Calculated properties

- GdCuO3 [R-3c]: r2SCAN shifted to the HSE06 gap ordinary index no at 589 nm (E ⊥ c) 4.09, index of refraction along c at a wavelength of 589 nm 3.86
- NiMoO4·H2O [C2/c]: r2SCAN+U shifted to the HSE06 gap principal refractive index at 589 nm (axis inclined 4° to c) 1.92, refractive index along the b axis at 589 nm 1.95, refractive index n for 589 nm light polarised nearly normal to the b–c plane 2.04
- SrAg₂TeSe [P3m1]: r2SCAN+rVV10 shifted to the HSE06 gap ordinary index no at 589 nm (E ⊥ c) 2.89, index of refraction along c at a wavelength of 589 nm 2.94
- PbTcF₆ [C2/m]: r2SCAN shifted to the HSE06 gap index of refraction at 9° to the a-axis for a wavelength of 589 nm 1.61, refractive index along the b axis at 589 nm 1.63, principal refractive index at 589 nm (axis nearly normal to the ab plane) 1.63
- Li₄GaAl₃O₈ [R3̄m]: r2SCAN shifted to the HSE06 gap ordinary index no at 589 nm (E ⊥ c) 1.73, index of refraction along c at a wavelength of 589 nm 1.70
- C₁₄H₁₁BrClNO [P1̄]: r2SCAN+rVV10 shifted to the HSE06 gap index of refraction at 36° to the a-axis for a wavelength of 589 nm 1.59, RI at 589 nm (vibration direction 35° from b) 2.01, principal refractive index at 589 nm (axis inclined 44° to c) 2.53
- IBrCl₂ [P1̄]: r2SCAN+rVV10 shifted to the HSE06 gap index of refraction at 51° to the a-axis for a wavelength of 589 nm 1.71, RI at 589 nm (vibration direction 41° from b) 2.71, principal refractive index at 589 nm (axis inclined 37° to c) 2.86
- PbCdMnCl6 [P-31c]: r2SCAN+U+rVV10 shifted to the HSE06 gap ordinary index no at 589 nm (E ⊥ c) 1.98, index of refraction along c at a wavelength of 589 nm 1.97
- KTl₂InBr₄ [P2/m]: r2SCAN+rVV10 shifted to the HSE06 gap index of refraction at 34° to the a-axis for a wavelength of 589 nm 2.28, refractive index along the b axis at 589 nm 2.28, principal refractive index at 589 nm (axis inclined 53° to c) 2.29
- LaNCl3 [P-1]: r2SCAN+rVV10 shifted to the HSE06 gap principal refractive index at 589 nm (axis inclined 32° to c) 1.71, RI at 589 nm (vibration direction 17° from b) 1.74, index of refraction at 29° to the a-axis for a wavelength of 589 nm 1.76
- ZnInGaSe₃S [P1]: r2SCAN+rVV10 shifted to the HSE06 gap index of refraction at 58° to the a-axis for a wavelength of 589 nm 2.70, index of refraction at 47° to the a-axis for a wavelength of 589 nm 2.72, principal refractive index at 589 nm (axis inclined 23° to c) 2.74
- P2-NaCoO2 [P63/mmc]: r2SCAN+U shifted to the HSE06 gap ordinary index no at 589 nm (E ⊥ c) 2.29, index of refraction along c at a wavelength of 589 nm 2.03